First-principles data

Calculations on triclinic LiIBr5 (space group #2) with r²SCAN+rVV10 yield a field gradient Vzz (I) of -145 ×10²¹ V/m², a field gradient's asymmetry (I) of 0.17, a quadrupole coupling size (I) of 2420 MHz and a highest NQR line (I) of 722 MHz.

Calculations on SnCoF$_{6}$ (space group R-3, rhombohedral) with r²SCAN+U yield a field gradient Vzz (Co) of 8.98 ×10²¹ V/m², a field gradient's asymmetry (Co) of 0.00, a quadrupole coupling size (Co) of 91.2 MHz, a highest NQR line (Co) of 19.6 MHz, a field gradient Vzz (Sn) of -0.72 ×10²¹ V/m² and a field gradient's asymmetry (Sn) of 0.00.

Calculations on Sn$_{2}$GaSr$_{2}$ (space group C2/m, monoclinic) with DFT-r2SCAN yield a field gradient Vzz (Ga) of 1.25 ×10²¹ V/m², a field gradient's asymmetry (Ga) of 0.63, a quadrupole coupling size (Ga) of 5.17 MHz and a highest NQR line (Ga) of 2.75 MHz.

Calculations on BaFe$_{2}$IrO$_{8}$ (space group C2/m, monoclinic) with r²SCAN+U yield a field gradient Vzz (Ba) of -15.9 ×10²¹ V/m², a field gradient's asymmetry (Ba) of 0.11, a quadrupole coupling size (Ba) of 90.7 MHz, a highest NQR line (Ba) of 45.5 MHz, a field gradient Vzz (Fe) of -9.99 ×10²¹ V/m² and a field gradient's asymmetry (Fe) of 0.74.